Calculated properties

CuAl2-type diiron boride, double counting: fixed, bands: pbesol, kelvin: 600 by PBEsol+DMFT at 600 K with a fixed double counting, paramagnetic → paramagnetic DMFT band gap 0.0 eV, DMFT mass enhancement 2.50, linear specific-heat coefficient γ (DMFT, per f.u.) 45.8 mJ/(mol K²), maximum single-axis long-lived local moment of the paramagnetic phase from DMFT 1.10 μ_B, maximum DMFT instantaneous local moment √⟨m_z²⟩ 2.03 μ_B; vs lab value: Fe2B (I4/mcm): band gap 0 eV (a metal, no gap), Sommerfeld coefficient 10.641 mJ/(mol K²)
CoSnF6 (R-3) by r2SCAN+U → constant-volume heat capacity (Cv, 50 K) 33.6 J/(mol K), constant-volume heat capacity (Cv, 100 K) 84.0 J/(mol K), constant-volume heat capacity (Cv, 200 K) 140.8 J/(mol K), constant-volume heat capacity (Cv, 298 K) 166.4 J/(mol K), constant-volume heat capacity (Cv, 600 K) 189.6 J/(mol K), constant-volume heat capacity (Cv, 1000 K) 196.0 J/(mol K)
rhombohedral intermetallic Ir₄Co (R-3m, no. 166) by PBEsol+DMFT → Sommerfeld coefficient 23.420 mJ/(mol K²)
amorphous Li₃.₃O₆₅Ge₃₁.₇ by r2SCAN+rVV10 (remark: a learned potential made the glass; the cells have voids) → phonon entropy at 300 K 2.32 k_B per atom, E_ZPE 78.5 meV/atom
tetragonal calcium rhodium gold nitride Ca₂RhAuN (P4/mmm, no. 123) by r²SCAN → E_hull 0.0 meV/atom, E_coh per atom 4.38 eV per atom, N(E_F) 0.35 per eV per atom, unrenormalised electronic heat capacity coefficient 4.10 mJ/(mol K²), density 6.92 g/cm³, DFT+SOC formation energy -0.807 eV per atom
tetragonal intermetallic MoRh₆Pt (P4/mmm, no. 123) by r²SCAN → E_hull 36 meV/atom, E_coh per atom 5.64 eV per atom, N(E_F) 1.03 per eV per atom, unrenormalised electronic heat capacity coefficient 19.36 mJ/(mol K²), density 13.38 g/cm³, DFT+SOC formation energy -0.150 eV per atom
cubic zinc silicide ZnSi₆₄ (P-43m, no. 215) by r²SCAN → phonon entropy at 50 K 52 J/(mol K), phonon entropy at 100 K 260 J/(mol K), phonon entropy at 200 K 786 J/(mol K), phonon entropy at 298 K 1248 J/(mol K), phonon entropy at 600 K 2249 J/(mol K), phonon entropy at 1000 K 3048 J/(mol K)
Mo5B3 (I4/mcm) by r²SCAN → E_hull 24 meV/atom, E_coh per atom 6.21 eV per atom, N(E_F) 0.48 per eV per atom, unrenormalised electronic heat capacity coefficient 8.96 mJ/(mol K²), density 9.05 g/cm³
orthorhombic intermetallic Fe₃Ni₃Ga₂ (Pmmm, no. 47) by r²SCAN → E_hull 50 meV/atom, E_coh per atom 4.39 eV per atom, N(E_F) 0.44 per eV per atom, unrenormalised electronic heat capacity coefficient 8.32 mJ/(mol K²), density 8.52 g/cm³
hexagonal zirconium niobium lead carbide Zr₈NbPb₃C₆ (P6₃/mcm, no. 193), element: Pb by a learned potential, harmonic, on a structure that the potential relaxed and DFT didn't → upper edge divided by lower edge of the lowest-frequency gap in the phonon spectrum computed with a machine-learning force field (1 without a gap) 1.72, vibrational zero-point energy calculated with a machine learning force field 56.7 meV/atom, vibrational contribution to the entropy at T = 298 K (ML potential) 430 J/(mol K), Pb phonon band center (MLIP) 87 cm^-1, √⟨u²⟩ per Cartesian direction for Pb at T = 298 K (machine-learned force field) 0.079 Å
tetragonal lanthanum yttrium titanium oxide LaY₂TiO (P4/mmm, no. 123), at the lattice parameters of LaY₂ZrO by PBEsol+DMFT → Sommerfeld coefficient 19.925 mJ/(mol K²)
trigonal intermetallic CoNi₃Mn₂ (P3m1, no. 156) by PBEsol+DMFT → Sommerfeld coefficient 69.12 mJ/(mol K²)